PBE gives CaGaSnH (space group P3m1, #156) a conventional cell volume of 83.24 Å³ and a number of atoms in the cell of 4.
PET-OMat-S+D3(BJ) (machine-learned potential) predicts that Hf4TeS3H4Br4 (space group R3m, #160) has a conventional cell volume (hexagonal axes) of 873.1 Å³ and a number of atoms in the cell of 48.
vdW-DF2 gives rutile nickelous fluoride a conventional cell volume (6 atoms) of 72.12 Å³ and a volume per atom of 12.02 Å³.
PBE gives ferrous chromite (FeCr2O4) (space group Fd-3m, #227) a conventional cell volume (Z = 8) of 588.0 Å³.
PBEsol predicts that Y3SbBi2 (space group P-3m1, #164) has a conventional cell volume of 178.4 Å³ and a number of atoms in the cell of 6.
PET-MAD-S 1.6 (machine-learned potential) gives Ba2HfZrO6 (space group P4/mmm, #123) a conventional cell volume (10 atoms) of 147.0 Å³ and a volume per atom of 14.70 Å³.
LDA predicts that LiSrSb (space group F-43m, #216) has a conventional cell volume of 377.8 Å³ and a number of formula units Z of 4.
SevenNet-0 (machine-learned potential) gives FeB (space group Pnma) a conventional cell volume (8 atoms) of 63.82 Å³.
PBEsol predicts that Ti3AlC2 (space group P63/mmc) has a conventional cell volume (Z = 2) of 149.2 Å³ and a volume per atom of 12.43 Å³.
PBEsol gives caesium azide (CsN3) (space group P4/mmm, #123) a conventional cell volume of 88.11 Å³ and a number of formula units Z of 1.
SevenNet-l3i5 (machine-learned potential) gives zinc tin trioxide (ZnSnO3) (space group C2/m, #12) a conventional cell volume of 285.7 Å³ and a number of formula units Z of 4.
r2SCAN+U predicts that K4MnMo4O15 (space group P-3, #147) has a conventional cell volume of 761.3 Å³, a number of formula units Z of 2 and a volume per atom of 15.86 Å³.